Computed values

Formula & Space group & Method & Result & experiment \\
\hline
NiAu$_{2}$InO$_{6}$ (nickel gold indium oxide) & C2/c, no. 15 & r²SCAN+U & E_above_hull 59 meV/atom; density 9.29 g/cm³; DFT+SOC formation energy -0.830 eV/atom & - \\
RbPb$_{2}$NpI$_{8}$ (rubidium lead neptunium iodide) & P2/m, no. 10 & r²SCAN+U & E_above_hull 56 meV/atom; density 5.08 g/cm³ & - \\
Ca2MnO4 & I41/acd & r²SCAN+U & E_above_hull 0.0 meV/atom; density 4.10 g/cm³ & Ca2MnO4 (K2NiF4 type, I4/mmm): density 4.067 g/cm³ (powder, 298 K, from measured lattice constants, X-ray density) \\
PdTlIO$_{6}$ & P312, no. 149 & r²SCAN & E_above_hull 61 meV/atom; cohesive energy 3.19 eV/atom; density 6.14 g/cm³; DFT+SOC formation energy -0.439 eV/atom & - \\
TiV3O8 & Cc & r²SCAN+U & E_above_hull 23 meV/atom; density 3.92 g/cm³ & - \\
BaBiF5 & C2/c & r²SCAN & E_above_hull 11 meV/atom; cohesive energy 4.56 eV/atom; density 6.60 g/cm³; DFT+SOC formation energy -3.228 eV/atom & - \\
RbBrF2 & R-3m & r²SCAN & E_above_hull 0.0 meV/atom; cohesive energy 2.83 eV/atom; density 3.13 g/cm³ & - \\
Y$_{2}$BiRuO$_{8}$ (yttrium bismuth ruthenium oxide) & Cmmm, no. 65 & r²SCAN & E_above_hull 96 meV/atom; cohesive energy 5.45 eV/atom; density 6.25 g/cm³; DFT+SOC formation energy -2.120 eV/atom & - \\
C$_{12}$H$_{13}$NO$_{3}$S & P2$_{1}$, no. 4 & r²SCAN+rVV10 & E_above_hull 178 meV/atom; cohesive energy 4.89 eV/atom; density 1.42 g/cm³ & - \\
RbPuF$_{5}$ (rubidium plutonium fluoride) & C2/c, no. 15 & r²SCAN & E_above_hull 97 meV/atom; cohesive energy 4.81 eV/atom; density 4.19 g/cm³; DFT+SOC formation energy -3.628 eV/atom & - \\
Ca$_{2}$PuO$_{4}$ (calcium plutonium oxide) & Pbam, no. 55 & r²SCAN+U & E_above_hull 40 meV/atom; density 6.43 g/cm³ & - \\
Mg$_{14}$FeAlO$_{16}$ (magnesium iron aluminum oxide) & Pmmm, no. 47 & r²SCAN+U & E_above_hull 86 meV/atom; density 3.79 g/cm³ & - \\